HSE06 with spin–orbit coupling run on orthorhombic Sn2CaSe3 (space group Immm) finished: intrinsic a-axis conductivity per unit relaxation time (σa/τ) at T = 600 K = 0.0027 ×10¹⁸ per Ω m s, intrinsic a-axis conductivity per unit relaxation time (σa/τ) at T = 900 K = 0.059 ×10¹⁸ per Ω m s, relaxation-time-normalized electrical conductivity of the undoped crystal parallel to the b axis at 600 K = 0.011 ×10¹⁸ per Ω m s, relaxation-time-normalized electrical conductivity of the undoped crystal parallel to the b axis at 900 K = 0.21 ×10¹⁸ per Ω m s, intrinsic σ/τ along c at 600 K = 0.0024 ×10¹⁸ per Ω m s, intrinsic σ/τ along c at 900 K = 0.045 ×10¹⁸ per Ω m s
HSE06 with spin–orbit coupling run on orthorhombic antimony selenoiodide (space group Pnma) finished: intrinsic a-axis conductivity per unit relaxation time (σa/τ) at T = 900 K = 7.8e-05 ×10¹⁸ per Ω m s, relaxation-time-normalized electrical conductivity of the undoped crystal parallel to the b axis at 900 K = 0.00051 ×10¹⁸ per Ω m s, intrinsic σ/τ along c at 900 K = 0.00021 ×10¹⁸ per Ω m s
HSE06 with spin–orbit coupling run on W3Te2Se4 (space group P-6m2) finished: intrinsic a-axis conductivity per unit relaxation time (σa/τ) at T = 600 K = 0.0057 ×10¹⁸ per Ω m s, intrinsic a-axis conductivity per unit relaxation time (σa/τ) at T = 900 K = 0.11 ×10¹⁸ per Ω m s
r²SCAN with spin–orbit coupling run on trigonal Mo3Te2Se2S2 (space group P3m1) (remark: The undoped crystal's own electrons and holes change the coefficient by 10 μV/K or more up to 10²⁰ per cm³ at 300 K, up to 10²¹ at 600 K and up to 10²¹ at 900 K, and the second set's often at heavier doping and lower temperature too. Those values hang on the overlap, and on giving electrons and holes the same relaxation time. r2SCAN can close a real gap. HSE06 gives these bands no gap) finished: intrinsic a-axis conductivity per unit relaxation time (σa/τ) at T = 300 K = 11 ×10¹⁸ per Ω m s, intrinsic a-axis conductivity per unit relaxation time (σa/τ) at T = 600 K = 15 ×10¹⁸ per Ω m s, intrinsic a-axis conductivity per unit relaxation time (σa/τ) at T = 900 K = 19 ×10¹⁸ per Ω m s
r²SCAN with spin–orbit coupling run on rhombohedral Au3AgS2 (space group R-3m) finished: intrinsic a-axis conductivity per unit relaxation time (σa/τ) at T = 900 K = 0.00038 ×10¹⁸ per Ω m s, intrinsic σ/τ along c at 900 K = 0.00029 ×10¹⁸ per Ω m s
HSE06 with spin–orbit coupling run on BeGeAsP (space group I212121) finished: intrinsic conductivity per unit relaxation time (σ/τ) at T = 600 K = 1e-05 ×10¹⁸ per Ω m s, intrinsic conductivity per unit relaxation time (σ/τ) at T = 900 K = 0.0018 ×10¹⁸ per Ω m s
HSE06 with spin–orbit coupling run on monoclinic Zn2Ba3As4 (space group C2/m) finished: undoped electrical conductivity normalised by relaxation time τ (third principal axis, 300 K) = 0.45 ×10¹⁸ per Ω m s, undoped electrical conductivity normalised by relaxation time τ (third principal axis, 600 K) = 0.46 ×10¹⁸ per Ω m s, undoped electrical conductivity normalised by relaxation time τ (third principal axis, 900 K) = 0.51 ×10¹⁸ per Ω m s
r²SCAN with spin–orbit coupling run on orthorhombic NiTaB2 (space group Pnma) (remark: The undoped crystal's own electrons and holes change the coefficient by 10 μV/K or more up to 10²¹ per cm³ at 300 K, up to 10²¹ at 600 K and up to 10²¹ at 900 K, and the second set's often at heavier doping and lower temperature too. Those values hang on the overlap, and on giving electrons and holes the same relaxation time. r2SCAN can close a real gap. HSE06 gives these bands no gap) finished: intrinsic σ/τ along c at 300 K = 73 ×10¹⁸ per Ω m s, intrinsic σ/τ along c at 600 K = 79 ×10¹⁸ per Ω m s, intrinsic σ/τ along c at 900 K = 86 ×10¹⁸ per Ω m s
HSE06 with spin–orbit coupling run on tetragonal BaGe2As2 (space group P42mc) finished: intrinsic conductivity per unit relaxation time (σ/τ) at T = 600 K = 0.0049 ×10¹⁸ per Ω m s, intrinsic conductivity per unit relaxation time (σ/τ) at T = 900 K = 0.084 ×10¹⁸ per Ω m s
r²SCAN with spin–orbit coupling run on Mg2Sn2As3P (space group C2) finished: largest principal value of the undoped σ/τ tensor at 600 K = 4.5e-05 ×10¹⁸ per Ω m s, largest principal value of the undoped σ/τ tensor at 900 K = 0.0038 ×10¹⁸ per Ω m s, undoped σ/τ along the second-best conducting axis at 600 K = 3.9e-05 ×10¹⁸ per Ω m s, undoped σ/τ along the second-best conducting axis at 900 K = 0.0034 ×10¹⁸ per Ω m s, undoped electrical conductivity normalised by relaxation time τ (third principal axis, 600 K) = 3.6e-05 ×10¹⁸ per Ω m s, undoped electrical conductivity normalised by relaxation time τ (third principal axis, 900 K) = 0.0031 ×10¹⁸ per Ω m s
HSE06 with spin–orbit coupling run on monoclinic Al2Ca3As4 (space group C2/c) finished: intrinsic conductivity per unit relaxation time (σ/τ) at T = 900 K = 0.00016 ×10¹⁸ per Ω m s
HSE06 with spin–orbit coupling run on orthorhombic AlLiB14 (space group Imma) finished: intrinsic conductivity per unit relaxation time (σ/τ) at T = 900 K = 5.1e-05 ×10¹⁸ per Ω m s
r²SCAN with spin–orbit coupling run on BaPd(PO4)2 (space group C2/m) (remark: The undoped crystal's own electrons and holes change the coefficient by 10 μV/K or more up to 10¹⁸ per cm³ at 900 K, and the second set's often at heavier doping and lower temperature too. Those values hang on the gap, and on giving electrons and holes the same relaxation time. r2SCAN usually makes a gap too narrow. HSE06 gives these bands a gap of 2.62 eV) finished: intrinsic conductivity per unit relaxation time (σ/τ) at T = 600 K = 5.1e-05 ×10¹⁸ per Ω m s, intrinsic conductivity per unit relaxation time (σ/τ) at T = 900 K = 0.0050 ×10¹⁸ per Ω m s
r²SCAN with spin–orbit coupling run on Y2CH2 (space group P-3m1) (remark: The undoped crystal's own electrons and holes change the coefficient by 10 μV/K or more up to 10²⁰ per cm³ at 300 K, up to 10²⁰ at 600 K and up to 10²⁰ at 900 K, and the second set's often at heavier doping and lower temperature too. Those values, of which some even have their sign reversed, hang on the overlap, and on giving electrons and holes the same relaxation time. r2SCAN can close a real gap. HSE06 gives these bands no gap) finished: intrinsic conductivity per unit relaxation time (σ/τ) at T = 300 K = 29 ×10¹⁸ per Ω m s, intrinsic conductivity per unit relaxation time (σ/τ) at T = 600 K = 30 ×10¹⁸ per Ω m s, intrinsic conductivity per unit relaxation time (σ/τ) at T = 900 K = 33 ×10¹⁸ per Ω m s
HSE06 with spin–orbit coupling run on Tl3BSe3 (space group P21/m) finished: largest principal value of the undoped σ/τ tensor at 600 K = 0.00020 ×10¹⁸ per Ω m s, largest principal value of the undoped σ/τ tensor at 900 K = 0.013 ×10¹⁸ per Ω m s, undoped σ/τ along the second-best conducting axis at 600 K = 0.00019 ×10¹⁸ per Ω m s, undoped σ/τ along the second-best conducting axis at 900 K = 0.012 ×10¹⁸ per Ω m s, undoped electrical conductivity normalised by relaxation time τ (third principal axis, 600 K) = 8.7e-05 ×10¹⁸ per Ω m s, undoped electrical conductivity normalised by relaxation time τ (third principal axis, 900 K) = 0.0057 ×10¹⁸ per Ω m s
HSE06 with spin–orbit coupling run on rhombohedral BiSbTe2S (space group R3m) finished: intrinsic conductivity per unit relaxation time (σ/τ) at T = 600 K = 0.61 ×10¹⁸ per Ω m s, intrinsic conductivity per unit relaxation time (σ/τ) at T = 900 K = 1.6 ×10¹⁸ per Ω m s